DFT results

Calculations on TaRhCoAl in P4mm with PBE yield a unit-cell volume (Z = 1) of 55.27 Å³.
With PET-OMAD-S (machine-learned potential), we obtain for CuGaSTe in I2₁2₁2₁ a unit-cell volume (16 atoms) of 356.8 Å³.
With r2SCAN+rVV10, we obtain for K₃LuI₆ in C2 a unit-cell volume (20 atoms) of 921.2 Å³.
With r²SCAN, we obtain for Ni₂CuSn in P3m1 a unit-cell volume (Z = 3) of 155.8 Å³ and a volume per atom of 12.99 Å³.
Calculations on AgAl3O5 in P-1 with r²SCAN yield a unit-cell volume (72 atoms) of 718.6 Å³.
With r2SCAN+U+rVV10, we obtain for TlVCl₃ in P6₃/mmc a unit-cell volume (Z = 2) of 243.6 Å³.
With r²SCAN, we obtain for Ba₂Pd₅Sn₄ in Fmmm a unit-cell volume (Z = 4) of 1082 Å³ and a volume per atom of 24.58 Å³.
With r²SCAN, we obtain for Ga3N2As in R3 a unit-cell volume (hexagonal axes) of 531.0 Å³ and a number of atoms in the cell of 36.
Calculations on rock-salt LaO in Fm-3m with PBE yield a unit-cell volume (Z = 4) of 137.3 Å³.
Calculations on Ca₃IrAl₃Si₂ in P-62m with r²SCAN yield a unit-cell volume of 178.1 Å³ and a number of atoms in the cell of 9.
Calculations on Ga₃AlPAs₃ in Pmm2 with PET-MAD-S 1.6 (machine-learned potential) yield a unit-cell volume (8 atoms) of 177.6 Å³.
Calculations on GeSiO₄ in Cmmm with rigid-ion Morse (force field) yield a unit-cell volume of 106.4 Å³ and a number of formula units Z of 2.
With PBEsol, we obtain for omeiite (OsAs2) in Pnnm a unit-cell volume (Z = 2) of 100.8 Å³.
With LDA, we obtain for HfMoPtS6 in P3m1 a unit-cell volume (9 atoms) of 164.0 Å³ and a volume per atom of 18.22 Å³.
With PET-OMat-S+D3(BJ) (machine-learned potential), we obtain for C₂H₁₀N₂OSe₃W in P2₁/c (remark: doubtful: it relaxed to a cell whose proportions differ from the given one's by over 8%) a unit-cell volume of 929.1 Å³ and a number of formula units Z of 4.
Calculations on L21 MnIr₂Al with r²SCAN yield a unit-cell volume (Z = 4) of 218.7 Å³.
With r²SCAN, we obtain for Ca2YAg2 in P4/mbm a unit-cell volume of 277.6 Å³ and a number of formula units Z of 2.
Calculations on Cu₂Al₂SeS₃ in C2 with r²SCAN yield a unit-cell volume of 305.9 Å³ and a number of atoms in the cell of 16.
With PBEsol, we obtain for Pb₂Si₃C₃Sn₂ in R3m a unit-cell volume (hexagonal axes, 30 atoms) of 544.1 Å³.
Calculations on BaI₈ in Cmme with PBE yield a unit-cell volume of 2702 Å³ and a number of formula units Z of 4.
Calculations on Sn₃Ge₄Si₅ in P3m1 with PET-OMAD-S (machine-learned potential) yield a unit-cell volume (Z = 1) of 290.1 Å³.
With SevenNet-l3i5 (machine-learned potential), we obtain for NaAu3SnTe4 in P-43m a unit-cell volume (Z = 1) of 308.6 Å³.
With TM, we obtain for NbVIr₂ in P4/mmm a unit-cell volume (4 atoms) of 58.39 Å³ and a volume per atom of 14.60 Å³.
With PBEsol, we obtain for Ge7Sn3 in Imm2 a unit-cell volume of 522.9 Å³ and a number of atoms in the cell of 20.